Computed values

Formula	Symmetry	Theory	Remark	Result
Al2CO	R3m	DFT (PBEsol)	-	unit cell volume (hexagonal axes, 12 atoms) 136.7 Å³; volume per atom 11.39 Å³
SrMg3GeN4	I41/a	HSE06 hybrid DFT	-	unit cell volume (Z = 16) 1872 Å³; volume per atom 13.00 Å³
Zr2V2PtSe10	P3m1	rev-vdW-DF2	-	cell volume V 334.2 Å³; number of atoms in the cell 15; volume per atom 22.28 Å³
V6O13	C2/m	r2SCAN meta-GGA	-	unit cell volume (38 atoms) 431.7 Å³
Al2GaP2As	P3m1	PET-MAD-S 1.6 (machine-learned potential)	-	cell volume 127.2 Å³; number of formula units Z 1
LaLuO3	P3m1	MACE-MPA-0 (machine-learned potential)	-	unit cell volume (Z = 1) 73.37 Å³
TlTe	Fm-3m	r²SCAN+rVV10	-	cell volume 253.8 Å³; number of formula units Z 4
V7Ge	Pm-3	r²SCAN+SOC	-	volume of the conventional unit cell (8 atoms) 106.4 Å³
C5H11CoNO7S	P21	r²SCAN+rVV10	-	unit cell volume 463.8 Å³; number of atoms in the cell 52; volume per atom 8.920 Å³
R8 Ge	-	DFT-LDA	-	unit-cell volume (hexagonal axes, 24 atoms) 475.4 Å³
Pt4BiSb7	R3	PET-OMat-S (machine-learned potential)	-	unit-cell volume (hexagonal axes, Z = 3) 856.1 Å³
ordered Hf0.5Ti0.5O2	P-4m2	SevenNet-l3i5 (machine-learned potential)	-	volume of the unit cell (6 atoms) 64.03 Å³
LiLaTe2	P21/c	r²SCAN+rVV10	-	conventional cell volume (Z = 4) 478.1 Å³
SrMgBi2	I4/mmm	r2SCAN meta-GGA	-	unit cell volume (16 atoms) 514.7 Å³
WPt2Ni	I-4m2	EAM (force field)	doubtful: it relaxed to a cell whose proportions differ from the given one's by over 8%	unit-cell volume (8 atoms) 116.2 Å³
CdIn2SiAs4	I-4	r²SCAN+rVV10	-	unit cell volume 413.6 Å³; number of atoms in the cell 16